Simulation summary

Crystal, Symmetry, Functional, Remark, Result
LaCuTeS, P2_1/c, r2SCAN+SOC, "The undoped crystal's own electrons and holes change the coefficient by 10 μV/K or more up to 10¹⁸ per cm³ at 600 K and up to 10¹⁹ at 900 K, and the second set's often at heavier doping and lower temperature too. Those values hang on the gap, and on giving electrons and holes the same relaxation time. r2SCAN usually makes a gap too narrow. HSE06 gives these bands a gap of 0.87 eV", undoped Seebeck coefficient α at 300 K (scattering rate ∝ DOS) 214 μV/K; undoped Seebeck coefficient α at 600 K (scattering rate ∝ DOS) 35 μV/K; undoped Seebeck coefficient α at 900 K (scattering rate ∝ DOS) -23 μV/K
ScPSe4, P-1, r2SCAN+SOC, "The undoped crystal's own electrons and holes change the coefficient by 10 μV/K or more up to 10¹⁸ per cm³ at 900 K, and the second set's often at heavier doping and lower temperature too. Those values hang on the gap, and on giving electrons and holes the same relaxation time. r2SCAN usually makes a gap too narrow. HSE06 gives these bands a gap of 1.72 eV", undoped Seebeck coefficient α at 600 K (scattering rate ∝ DOS) -666 μV/K; undoped Seebeck coefficient α at 900 K (scattering rate ∝ DOS) -482 μV/K
Ca2Ag3AsO6, C2/m, r2SCAN+SOC, -, undoped Seebeck coefficient α at 900 K (scattering rate ∝ DOS) -780 μV/K
Bi2MgO6, P42/mnm, r2SCAN+SOC, "The undoped crystal's own electrons and holes change the coefficient by 10 μV/K or more up to 10¹⁹ per cm³ at 300 K, up to 10²⁰ at 600 K and up to 10²⁰ at 900 K, and the second set's often at heavier doping and lower temperature too. Those values, of which some even have their sign reversed, hang on the gap, and on giving electrons and holes the same relaxation time. r2SCAN usually makes a gap too narrow. HSE06 gives these bands a gap of 1.09 eV", undoped Seebeck coefficient α at 300 K (scattering rate ∝ DOS) -260 μV/K; undoped Seebeck coefficient α at 600 K (scattering rate ∝ DOS) -157 μV/K; undoped Seebeck coefficient α at 900 K (scattering rate ∝ DOS) -123 μV/K
Hf2ZrPd4Sb4, I-42m, r2SCAN+SOC, "The undoped crystal's own electrons and holes change the coefficient by 10 μV/K or more up to 10¹⁹ per cm³ at 900 K, and the second set's often at heavier doping and lower temperature too. Those values hang on the gap, and on giving electrons and holes the same relaxation time. HSE06 gives these bands a gap of 0.93 eV", undoped Seebeck coefficient α at 600 K (scattering rate ∝ DOS) 2 μV/K; undoped Seebeck coefficient α at 900 K (scattering rate ∝ DOS) -15 μV/K
AgAuP3, C2/m, r2SCAN+SOC, "The undoped crystal's own electrons and holes change the coefficient by 10 μV/K or more up to 10¹⁸ per cm³ at 300 K, up to 10¹⁹ at 600 K and up to 10²⁰ at 900 K, and the second set's often at heavier doping and lower temperature too. Those values, of which some even have their sign reversed, hang on the gap, and on giving electrons and holes the same relaxation time. r2SCAN usually makes a gap too narrow. HSE06 gives these bands a gap of 0.56 eV", undoped Seebeck coefficient α at 300 K (scattering rate ∝ DOS) -179 μV/K; undoped Seebeck coefficient α at 600 K (scattering rate ∝ DOS) -142 μV/K; undoped Seebeck coefficient α at 900 K (scattering rate ∝ DOS) -123 μV/K
gamma-molybdenum monocarbide, -, r2SCAN+SOC, "The undoped crystal's own electrons and holes change the coefficient by 10 μV/K or more up to 10²¹ per cm³ at 300 K, up to 10²¹ at 600 K and up to 10²¹ at 900 K, and the second set's often at heavier doping and lower temperature too. Those values hang on the overlap, and on giving electrons and holes the same relaxation time. r2SCAN can close a real gap. HSE06 gives these bands no gap", undoped Seebeck coefficient α at 300 K (scattering rate ∝ DOS) 0 μV/K; undoped Seebeck coefficient α at 600 K (scattering rate ∝ DOS) 1 μV/K; undoped Seebeck coefficient α at 900 K (scattering rate ∝ DOS) 1 μV/K
cobalt arsenide sulfide, Pmn2_1, r2SCAN+SOC, "The undoped crystal's own electrons and holes change the coefficient by 10 μV/K or more up to 10¹⁹ per cm³ at 300 K, up to 10²⁰ at 600 K and up to 10²⁰ at 900 K, and the second set's often at heavier doping and lower temperature too. Those values hang on the gap, and on giving electrons and holes the same relaxation time. r2SCAN usually makes a gap too narrow. HSE06 gives these bands a gap of 0.78 eV", undoped Seebeck coefficient α at 300 K (scattering rate ∝ DOS) 138 μV/K; undoped Seebeck coefficient α at 600 K (scattering rate ∝ DOS) 105 μV/K; undoped Seebeck coefficient α at 900 K (scattering rate ∝ DOS) 90 μV/K
Be2SnGeP4, I-4, r2SCAN+SOC, -, undoped Seebeck coefficient α at 600 K (scattering rate ∝ DOS) 15 μV/K; undoped Seebeck coefficient α at 900 K (scattering rate ∝ DOS) 5 μV/K
α-diarsenic tritelluride, -, r2SCAN+SOC, "The undoped crystal's own electrons and holes change the coefficient by 10 μV/K or more up to 10¹⁹ per cm³ at 600 K and up to 10²⁰ at 900 K, and the second set's often at heavier doping and lower temperature too. Those values, of which some even have their sign reversed, hang on the gap, and on giving electrons and holes the same relaxation time. r2SCAN usually makes a gap too narrow. HSE06 gives these bands a gap of 0.58 eV", undoped Seebeck coefficient α at 300 K (scattering rate ∝ DOS) -353 μV/K; undoped Seebeck coefficient α at 600 K (scattering rate ∝ DOS) -200 μV/K; undoped Seebeck coefficient α at 900 K (scattering rate ∝ DOS) -154 μV/K
Li4Pt3Si, R32, r2SCAN+SOC, "The undoped crystal's own electrons and holes change the coefficient by 10 μV/K or more up to 10²¹ per cm³ at 300 K, up to 10²¹ at 600 K and up to 10²¹ at 900 K, and the second set's often at heavier doping and lower temperature too. Those values hang on the overlap, and on giving electrons and holes the same relaxation time. HSE06 gives these bands no gap", undoped Seebeck coefficient α at 300 K (scattering rate ∝ DOS) 17 μV/K; undoped Seebeck coefficient α at 600 K (scattering rate ∝ DOS) 25 μV/K; undoped Seebeck coefficient α at 900 K (scattering rate ∝ DOS) 25 μV/K
Ga2GeSe, I-42d, HSE06+SOC, -, undoped Seebeck coefficient α at 900 K (scattering rate ∝ DOS) -600 μV/K
IrGa3, P42/mnm, HSE06+SOC, -, undoped Seebeck coefficient α at 300 K (scattering rate ∝ DOS) -56 μV/K; undoped Seebeck coefficient α at 600 K (scattering rate ∝ DOS) -48 μV/K; undoped Seebeck coefficient α at 900 K (scattering rate ∝ DOS) -39 μV/K
cubic double perovskite barium bismuth oxide, -, r2SCAN+SOC, "The undoped crystal's own electrons and holes change the coefficient by 10 μV/K or more up to 10²⁰ per cm³ at 300 K, up to 10²¹ at 600 K and up to 10²¹ at 900 K, and the second set's often at heavier doping and lower temperature too. Those values, of which some even have their sign reversed, hang on the overlap, and on giving electrons and holes the same relaxation time. r2SCAN can close a real gap. HSE06 gives these bands a gap of 0.26 eV", undoped Seebeck coefficient α at 300 K (scattering rate ∝ DOS) -83 μV/K; undoped Seebeck coefficient α at 600 K (scattering rate ∝ DOS) -71 μV/K; undoped Seebeck coefficient α at 900 K (scattering rate ∝ DOS) -64 μV/K
InAsSe3, C2/m, HSE06+SOC, -, undoped Seebeck coefficient α at 600 K (scattering rate ∝ DOS) -653 μV/K; undoped Seebeck coefficient α at 900 K (scattering rate ∝ DOS) -440 μV/K
MoAl5, P6_322, HSE06+SOC, -, undoped Seebeck coefficient α at 300 K (scattering rate ∝ DOS) 15 μV/K; undoped Seebeck coefficient α at 600 K (scattering rate ∝ DOS) 22 μV/K; undoped Seebeck coefficient α at 900 K (scattering rate ∝ DOS) 27 μV/K
half-Heusler LiInSn, -, r2SCAN+SOC, "The undoped crystal's own electrons and holes change the coefficient by 10 μV/K or more up to 10²⁰ per cm³ at 300 K, up to 10²⁰ at 600 K and up to 10²⁰ at 900 K, and the second set's often at heavier doping and lower temperature too. Those values, of which some even have their sign reversed, hang on the overlap, and on giving electrons and holes the same relaxation time. r2SCAN can close a real gap. HSE06 gives these bands no gap", undoped Seebeck coefficient α at 300 K (scattering rate ∝ DOS) -17 μV/K; undoped Seebeck coefficient α at 600 K (scattering rate ∝ DOS) -16 μV/K; undoped Seebeck coefficient α at 900 K (scattering rate ∝ DOS) -6 μV/K